DFT results

Compound; Space group; Method; Result
Nb3PdC (niobium palladium carbide); Cmcm; r²SCAN; "Nb 4d partial density of states at the Fermi level per eV per Nb atom 0.96; Pd 4d partial density of states at the Fermi level per eV per Pd atom 0.39; C 2p partial density of states at the Fermi level per eV per C atom 0.079"
Zr4Cu2S (zirconium copper sulfide); C2/m; r²SCAN; "Zr 4d partial density of states at the Fermi level per eV per Zr atom 1.07; Cu 3d partial density of states at the Fermi level per eV per Cu atom 0.20; S 3p partial density of states at the Fermi level per eV per S atom 0.074"
CuNi2O4; Fd-3m; r²SCAN+U; "Cu 3d partial density of states at the Fermi level per eV per Cu atom 1.02; Ni 3d partial density of states at the Fermi level per eV per Ni atom 0.45; O 2p partial density of states at the Fermi level per eV per O atom 0.58"
Sr-Ca-Sn compound Sr2CaSn5; Cmcm; r²SCAN; "Sr 4d partial density of states at the Fermi level per eV per Sr atom 0.36; Ca 3d partial density of states at the Fermi level per eV per Ca atom 0.29; Sn 5s partial density of states at the Fermi level per eV per Sn atom 0.028; Sn 5p partial density of states at the Fermi level per eV per Sn atom 0.34"
HfNb6Sn6; P6/mmm; r²SCAN; "Hf 5d partial density of states at the Fermi level per eV per Hf atom 0.47; Nb 4d partial density of states at the Fermi level per eV per Nb atom 0.66; Sn 5s partial density of states at the Fermi level per eV per Sn atom 0.010; Sn 5p partial density of states at the Fermi level per eV per Sn atom 0.079"
LaIrBN; P4/nmm; r²SCAN; "La 5d partial density of states at the Fermi level per eV per La atom 0.22; La 4f partial density of states at the Fermi level per eV per La atom 0.033; Ir 5d partial density of states at the Fermi level per eV per Ir atom 0.28; B 2p partial density of states at the Fermi level per eV per B atom 0.16; N 2p partial density of states at the Fermi level per eV per N atom 0.059"
LaZn7Al5; Imm2; r²SCAN; "La 5d partial density of states at the Fermi level per eV per La atom 0.46; La 4f partial density of states at the Fermi level per eV per La atom 0.22; Zn 3d partial density of states at the Fermi level per eV per Zn atom 0.012; Al 3p partial density of states at the Fermi level per eV per Al atom 0.24"
Mg-Ag-Ga compound Mg2Ag5Ga4; P-1; r²SCAN; "Ag 4d partial density of states at the Fermi level per eV per Ag atom 0.044; Ga 4s partial density of states at the Fermi level per eV per Ga atom 0.076; Ga 4p partial density of states at the Fermi level per eV per Ga atom 0.36"
La3RhPdPtSn3; P-6; r²SCAN; "La 5d partial density of states at the Fermi level per eV per La atom 0.37; La 4f partial density of states at the Fermi level per eV per La atom 0.050; Rh 4d partial density of states at the Fermi level per eV per Rh atom 0.23; Pd 4d partial density of states at the Fermi level per eV per Pd atom 0.093; Pt 5d partial density of states at the Fermi level per eV per Pt atom 0.12; Sn 5s partial density of states at the Fermi level per eV per Sn atom 0.012"
Ti4NbPd3; P4/mmm; r²SCAN; "Ti 3d partial density of states at the Fermi level per eV per Ti atom 0.97; Nb 4d partial density of states at the Fermi level per eV per Nb atom 0.83; Pd 4d partial density of states at the Fermi level per eV per Pd atom 0.20"
Sc-Cu-Ga compound Sc2CuGa3; Pmm2; r²SCAN; "Sc 3d partial density of states at the Fermi level per eV per Sc atom 1.12; Cu 3d partial density of states at the Fermi level per eV per Cu atom 0.14; Ga 4s partial density of states at the Fermi level per eV per Ga atom 0.020; Ga 4p partial density of states at the Fermi level per eV per Ga atom 0.25"
Y8Zn2S (yttrium zinc sulfide); C2/m; r²SCAN; "Y 4d partial density of states at the Fermi level per eV per Y atom 0.60; Zn 3d partial density of states at the Fermi level per eV per Zn atom 0.009; S 3p partial density of states at the Fermi level per eV per S atom 0.023"
ZrNi2P2 (zirconium nickel phosphide); P-3m1; r²SCAN; "Zr 4d partial density of states at the Fermi level per eV per Zr atom 0.57; Ni 3d partial density of states at the Fermi level per eV per Ni atom 0.65; P 3p partial density of states at the Fermi level per eV per P atom 0.35"
BiCrBO5; C2/c; r²SCAN+U; "Bi 6s partial density of states at the Fermi level per eV per Bi atom 0.087; Bi 6p partial density of states at the Fermi level per eV per Bi atom 0.015; Cr 3d partial density of states at the Fermi level per eV per Cr atom 0.47; B 2p partial density of states at the Fermi level per eV per B atom 0.006; O 2p partial density of states at the Fermi level per eV per O atom 0.14"
Mn-Co compound Mn3Co5; Cmmm; r²SCAN; "Mn 3d partial density of states at the Fermi level per eV per Mn atom 0.43; Co 3d partial density of states at the Fermi level per eV per Co atom 0.30"
Hf-Ga-Al compound HfGa2Al; I-4m2; r²SCAN; "Hf 5d partial density of states at the Fermi level per eV per Hf atom 0.55; Ga 4s partial density of states at the Fermi level per eV per Ga atom 0.017; Ga 4p partial density of states at the Fermi level per eV per Ga atom 0.13; Al 3p partial density of states at the Fermi level per eV per Al atom 0.12"
InTiTe2; P-3m1; r²SCAN+rVV10; "In 5s partial density of states at the Fermi level per eV per In atom 0.039; In 5p partial density of states at the Fermi level per eV per In atom 0.19; Ti 3d partial density of states at the Fermi level per eV per Ti atom 1.03; Te 5s partial density of states at the Fermi level per eV per Te atom 0.009; Te 5p partial density of states at the Fermi level per eV per Te atom 0.10"
LaZn2Sb2; P-3m1; r²SCAN+rVV10; "La 5d partial density of states at the Fermi level per eV per La atom 0.73; La 4f partial density of states at the Fermi level per eV per La atom 0.10; Zn 3d partial density of states at the Fermi level per eV per Zn atom 0.007; Sb 5s partial density of states at the Fermi level per eV per Sb atom 0.019; Sb 5p partial density of states at the Fermi level per eV per Sb atom 0.17"
Y3Pt4Ge4; Immm; r²SCAN; "Y 4d partial density of states at the Fermi level per eV per Y atom 0.46; Pt 5d partial density of states at the Fermi level per eV per Pt atom 0.24; Ge 4s partial density of states at the Fermi level per eV per Ge atom 0.015; Ge 4p partial density of states at the Fermi level per eV per Ge atom 0.28"
La-Ti-Ir-Zn compound LaTiIr2Zn; I-4m2; r²SCAN; "La 5d partial density of states at the Fermi level per eV per La atom 0.53; La 4f partial density of states at the Fermi level per eV per La atom 0.070; Ti 3d partial density of states at the Fermi level per eV per Ti atom 0.87; Ir 5d partial density of states at the Fermi level per eV per Ir atom 0.21; Zn 3d partial density of states at the Fermi level per eV per Zn atom 0.012"
Ba-Ni-Pd-Zn compound Ba2NiPdZn6; Fm-3m; r²SCAN; "Ba 5d partial density of states at the Fermi level per eV per Ba atom 0.86; Ni 3d partial density of states at the Fermi level per eV per Ni atom 0.30; Pd 4d partial density of states at the Fermi level per eV per Pd atom 0.12; Zn 3d partial density of states at the Fermi level per eV per Zn atom 0.004"
YCo4Sn2Ge4 (yttrium cobalt tin germanide); I-42m; r²SCAN; "Y 4d partial density of states at the Fermi level per eV per Y atom 0.27; Co 3d partial density of states at the Fermi level per eV per Co atom 0.59; Sn 5s partial density of states at the Fermi level per eV per Sn atom 0.013; Sn 5p partial density of states at the Fermi level per eV per Sn atom 0.21; Ge 4s partial density of states at the Fermi level per eV per Ge atom 0.032; Ge 4p partial density of states at the Fermi level per eV per Ge atom 0.15"
Sr5Fe5O14 (strontium iron oxide); Pmmm; r²SCAN+U; "Sr 4d partial density of states at the Fermi level per eV per Sr atom 0.002; Fe 3d partial density of states at the Fermi level per eV per Fe atom 0.085; O 2p partial density of states at the Fermi level per eV per O atom 0.085"
Ca-Au-Al compound Ca12Au6Al; Im-3; r²SCAN; "Ca 3d partial density of states at the Fermi level per eV per Ca atom 0.59; Au 5d partial density of states at the Fermi level per eV per Au atom 0.033; Al 3p partial density of states at the Fermi level per eV per Al atom 1.16"